{"formula": "GeSbS", "sg": "No. 52", "xc": "r²SCAN with spin–orbit coupling", "ratio of a-axis electrical conductivity to relaxation time at 900 K without doping [×10¹⁸ per Ω m s]": 0.00049, "intrinsic b-axis conductivity per unit relaxation time (σ_b/τ) at T = 900 K [×10¹⁸ per Ω m s]": 0.00065, "undoped electrical conductivity over relaxation time along the c axis at 900 K [×10¹⁸ per Ω m s]": 0.00067}
{"formula": "AgScGe", "sg": "No. 189", "xc": "r²SCAN with spin–orbit coupling", "remark": "The undoped crystal's own electrons and holes change the coefficient by 10 μV/K or more up to 10²⁰ per cm³ at 300 K, up to 10²¹ at 600 K and up to 10²¹ at 900 K, and the second set's often at heavier doping and lower temperature too. Those values, of which some even have their sign reversed, hang on the overlap, and on giving electrons and holes the same relaxation time. r2SCAN can close a real gap. HSE06 gives these bands no gap", "relaxation-time-normalized electrical conductivity of the undoped crystal at 300 K [×10¹⁸ per Ω m s]": 35, "relaxation-time-normalized electrical conductivity of the undoped crystal at 600 K [×10¹⁸ per Ω m s]": 39, "relaxation-time-normalized electrical conductivity of the undoped crystal at 900 K [×10¹⁸ per Ω m s]": 44}
{"formula": "GaAgTeSe", "sg": "No. 9", "xc": "HSE06 with spin–orbit coupling", "undoped electrical conductivity over relaxation time along the best-conducting direction at 600 K [×10¹⁸ per Ω m s]": 2.4e-05, "undoped electrical conductivity over relaxation time along the best-conducting direction at 900 K [×10¹⁸ per Ω m s]": 0.0023, "intrinsic conductivity per relaxation time σ/τ at 600 K along the second most conductive axis [×10¹⁸ per Ω m s]": 2.1e-05, "intrinsic conductivity per relaxation time σ/τ at 900 K along the second most conductive axis [×10¹⁸ per Ω m s]": 0.0021, "undoped electrical conductivity normalised by relaxation time τ (third principal axis, 600 K) [×10¹⁸ per Ω m s]": 2e-05, "undoped electrical conductivity normalised by relaxation time τ (third principal axis, 900 K) [×10¹⁸ per Ω m s]": 0.0021}
{"formula": "In3ScY2Te6", "sg": "No. 12", "xc": "r²SCAN with spin–orbit coupling", "remark": "The undoped crystal's own electrons and holes change the coefficient by 10 μV/K or more up to 10¹⁹ per cm³ at 300 K, up to 10¹⁹ at 600 K and up to 10²⁰ at 900 K, and the second set's often at heavier doping and lower temperature too. Those values, of which some even have their sign reversed, hang on the overlap, and on giving electrons and holes the same relaxation time. r2SCAN can close a real gap. HSE06 gives these bands no gap", "relaxation-time-normalized electrical conductivity of the undoped crystal at 300 K [×10¹⁸ per Ω m s]": 7.1, "relaxation-time-normalized electrical conductivity of the undoped crystal at 600 K [×10¹⁸ per Ω m s]": 9.9, "relaxation-time-normalized electrical conductivity of the undoped crystal at 900 K [×10¹⁸ per Ω m s]": 13}
{"formula": "Al2ScCON", "sg": "No. 166", "xc": "HSE06 with spin–orbit coupling", "ratio of a-axis electrical conductivity to relaxation time at 600 K without doping [×10¹⁸ per Ω m s]": 0.00052, "ratio of a-axis electrical conductivity to relaxation time at 900 K without doping [×10¹⁸ per Ω m s]": 0.027}
{"formula": "BiZnSr2P", "sg": "No. 11", "xc": "r²SCAN with spin–orbit coupling", "remark": "The undoped crystal's own electrons and holes change the coefficient by 10 μV/K or more up to 10¹⁸ per cm³ at 600 K and up to 10¹⁹ at 900 K, and the second set's often at heavier doping and lower temperature too. Those values hang on the gap, and on giving electrons and holes the same relaxation time. r2SCAN usually makes a gap too narrow", "undoped electrical conductivity normalised by relaxation time τ (third principal axis, 300 K) [×10¹⁸ per Ω m s]": 0.00014, "undoped electrical conductivity normalised by relaxation time τ (third principal axis, 600 K) [×10¹⁸ per Ω m s]": 0.033, "undoped electrical conductivity normalised by relaxation time τ (third principal axis, 900 K) [×10¹⁸ per Ω m s]": 0.24}
{"formula": "Mg2Si2AsP3", "sg": "No. 5", "xc": "r²SCAN with spin–orbit coupling", "relaxation-time-normalized electrical conductivity of the undoped crystal at 900 K [×10¹⁸ per Ω m s]": 0.00033}
{"formula": "GaCd2CuS4", "sg": "No. 8", "xc": "HSE06 with spin–orbit coupling", "undoped electrical conductivity over relaxation time along the best-conducting direction at 600 K [×10¹⁸ per Ω m s]": 0.00013, "undoped electrical conductivity over relaxation time along the best-conducting direction at 900 K [×10¹⁸ per Ω m s]": 0.0095, "intrinsic conductivity per relaxation time σ/τ at 600 K along the second most conductive axis [×10¹⁸ per Ω m s]": 8.6e-05, "intrinsic conductivity per relaxation time σ/τ at 900 K along the second most conductive axis [×10¹⁸ per Ω m s]": 0.0061, "undoped electrical conductivity normalised by relaxation time τ (third principal axis, 600 K) [×10¹⁸ per Ω m s]": 6.5e-05, "undoped electrical conductivity normalised by relaxation time τ (third principal axis, 900 K) [×10¹⁸ per Ω m s]": 0.0046}
{"formula": "γ-MoC", "sg": "No. 187", "xc": "r²SCAN with spin–orbit coupling", "remark": "The undoped crystal's own electrons and holes change the coefficient by 10 μV/K or more up to 10²¹ per cm³ at 300 K, up to 10²¹ at 600 K and up to 10²¹ at 900 K, and the second set's often at heavier doping and lower temperature too. Those values hang on the overlap, and on giving electrons and holes the same relaxation time. r2SCAN can close a real gap. HSE06 gives these bands no gap", "relaxation-time-normalized electrical conductivity of the undoped crystal at 300 K [×10¹⁸ per Ω m s]": 350, "relaxation-time-normalized electrical conductivity of the undoped crystal at 600 K [×10¹⁸ per Ω m s]": 350, "relaxation-time-normalized electrical conductivity of the undoped crystal at 900 K [×10¹⁸ per Ω m s]": 350}
{"formula": "SnGeTe2", "sg": "No. 160", "xc": "HSE06 with spin–orbit coupling", "ratio of a-axis electrical conductivity to relaxation time at 300 K without doping [×10¹⁸ per Ω m s]": 0.92, "ratio of a-axis electrical conductivity to relaxation time at 600 K without doping [×10¹⁸ per Ω m s]": 4.0, "ratio of a-axis electrical conductivity to relaxation time at 900 K without doping [×10¹⁸ per Ω m s]": 8.7, "undoped electrical conductivity over relaxation time along the c axis at 300 K [×10¹⁸ per Ω m s]": 0.75, "undoped electrical conductivity over relaxation time along the c axis at 600 K [×10¹⁸ per Ω m s]": 3.2, "undoped electrical conductivity over relaxation time along the c axis at 900 K [×10¹⁸ per Ω m s]": 6.9}
{"formula": "SnPb7Te8", "sg": "No. 225", "xc": "r²SCAN with spin–orbit coupling", "remark": "The undoped crystal's own electrons and holes change the coefficient by 10 μV/K or more up to 10¹⁹ per cm³ at 300 K, up to 10¹⁹ at 600 K and up to 10²⁰ at 900 K, and the second set's often at heavier doping and lower temperature too. Those values, of which some even have their sign reversed, hang on the overlap, and on giving electrons and holes the same relaxation time. r2SCAN can close a real gap. HSE06 gives these bands no gap", "relaxation-time-normalized electrical conductivity of the undoped crystal at 300 K [×10¹⁸ per Ω m s]": 1.1, "relaxation-time-normalized electrical conductivity of the undoped crystal at 600 K [×10¹⁸ per Ω m s]": 2.8, "relaxation-time-normalized electrical conductivity of the undoped crystal at 900 K [×10¹⁸ per Ω m s]": 6.2}
{"formula": "HgAg2SiSeS3", "sg": "No. 8", "xc": "r²SCAN with spin–orbit coupling", "remark": "The undoped crystal's own electrons and holes change the coefficient by 10 μV/K or more up to 10¹⁸ per cm³ at 600 K and up to 10¹⁹ at 900 K, and the second set's often at heavier doping and lower temperature too. Those values, of which some even have their sign reversed, hang on the gap, and on giving electrons and holes the same relaxation time. r2SCAN usually makes a gap too narrow. HSE06 gives these bands a gap of 1.33 eV", "undoped electrical conductivity over relaxation time along the best-conducting direction at 600 K [×10¹⁸ per Ω m s]": 0.0092, "undoped electrical conductivity over relaxation time along the best-conducting direction at 900 K [×10¹⁸ per Ω m s]": 0.15, "intrinsic conductivity per relaxation time σ/τ at 600 K along the second most conductive axis [×10¹⁸ per Ω m s]": 0.0091, "intrinsic conductivity per relaxation time σ/τ at 900 K along the second most conductive axis [×10¹⁸ per Ω m s]": 0.15, "undoped electrical conductivity normalised by relaxation time τ (third principal axis, 600 K) [×10¹⁸ per Ω m s]": 0.0050, "undoped electrical conductivity normalised by relaxation time τ (third principal axis, 900 K) [×10¹⁸ per Ω m s]": 0.079}